crystal	symmetry	functional	result
InSb<sub>2</sub>Se	Cm, monoclinic	r²SCAN+rVV10	energy above hull (E<sub>hull</sub>) 95 meV atom⁻¹; atomisation energy per atom 2.97 eV per atom; DOS(E<sub>F</sub>) 0.24 per eV per atom; bare Sommerfeld coefficient 2.24 mJ/(mol K²); ρ 6.34 g/cm³; heat of formation with spin-orbit effects included -0.231 eV per atom
Hf<sub>2</sub>ZrIrCu<sub>2</sub>Al<sub>3</sub>	Amm2, orthorhombic	r2SCAN	energy above hull (E<sub>hull</sub>) 2 meV atom⁻¹; atomisation energy per atom 5.55 eV per atom; DOS(E<sub>F</sub>) 0.65 per eV per atom; bare Sommerfeld coefficient 13.68 mJ/(mol K²); ρ 9.44 g/cm³; heat of formation with spin-orbit effects included -0.651 eV per atom
La<sub>5</sub>Au<sub>2</sub>Sb	I4/mcm, tetragonal	r2SCAN	energy above hull (E<sub>hull</sub>) 36 meV atom⁻¹; atomisation energy per atom 4.46 eV per atom; DOS(E<sub>F</sub>) 0.93 per eV per atom; bare Sommerfeld coefficient 17.60 mJ/(mol K²); ρ 8.12 g/cm³; heat of formation with spin-orbit effects included -0.854 eV per atom
V<sub>6</sub>Au	R-3, rhombohedral	r2SCAN	energy above hull (E<sub>hull</sub>) 17 meV atom⁻¹; atomisation energy per atom 4.56 eV per atom; DOS(E<sub>F</sub>) 0.84 per eV per atom; bare Sommerfeld coefficient 13.86 mJ/(mol K²); ρ 8.64 g/cm³; heat of formation with spin-orbit effects included -0.079 eV per atom
Ca<sub>2</sub>NiGe<sub>2</sub>	C2/m, monoclinic	r2SCAN	energy above hull (E<sub>hull</sub>) 17 meV atom⁻¹; atomisation energy per atom 3.95 eV per atom; DOS(E<sub>F</sub>) 0.44 per eV per atom; bare Sommerfeld coefficient 5.15 mJ/(mol K²); ρ 4.57 g/cm³
Ti2RhPd	P4/mmm	r2SCAN	energy above hull (E<sub>hull</sub>) 30 meV atom⁻¹; atomisation energy per atom 5.39 eV per atom; DOS(E<sub>F</sub>) 0.81 per eV per atom; bare Sommerfeld coefficient 7.64 mJ/(mol K²); ρ 8.38 g/cm³
SrTiRuO<sub>6</sub>	P2, monoclinic	r2SCAN	energy above hull (E<sub>hull</sub>) 72 meV atom⁻¹; atomisation energy per atom 5.59 eV per atom; DOS(E<sub>F</sub>) 0.21 per eV per atom; bare Sommerfeld coefficient 4.41 mJ/(mol K²); ρ 4.51 g/cm³
NiPtZn<sub>2</sub>	Pmmn, orthorhombic	r2SCAN	energy above hull (E<sub>hull</sub>) 27 meV atom⁻¹; atomisation energy per atom 3.75 eV per atom; DOS(E<sub>F</sub>) 0.34 per eV per atom; bare Sommerfeld coefficient 3.24 mJ/(mol K²); ρ 12.28 g/cm³; heat of formation with spin-orbit effects included -0.412 eV per atom
Rh5GeSi2	Pbam	r2SCAN	energy above hull (E<sub>hull</sub>) 60 meV atom⁻¹; atomisation energy per atom 5.70 eV per atom; DOS(E<sub>F</sub>) 0.53 per eV per atom; bare Sommerfeld coefficient 10.00 mJ/(mol K²); ρ 9.80 g/cm³
Li<sub>2</sub>YAlGe<sub>2</sub>	Pmc2<sub>1</sub>, orthorhombic	r2SCAN	energy above hull (E<sub>hull</sub>) 0.0 meV atom⁻¹; atomisation energy per atom 3.70 eV per atom; DOS(E<sub>F</sub>) 0.04 per eV per atom; bare Sommerfeld coefficient 0.60 mJ/(mol K²); ρ 3.92 g/cm³
W2Co3Rh3	Pm	r2SCAN	energy above hull (E<sub>hull</sub>) 63 meV atom⁻¹; atomisation energy per atom 5.89 eV per atom; DOS(E<sub>F</sub>) 0.56 per eV per atom; bare Sommerfeld coefficient 10.48 mJ/(mol K²); ρ 13.64 g/cm³; heat of formation with spin-orbit effects included -0.078 eV per atom
ScNbMo14	Cmmm	r2SCAN	energy above hull (E<sub>hull</sub>) 27 meV atom⁻¹; atomisation energy per atom 5.58 eV per atom; DOS(E<sub>F</sub>) 0.50 per eV per atom; bare Sommerfeld coefficient 18.7 mJ/(mol K²); ρ 9.63 g/cm³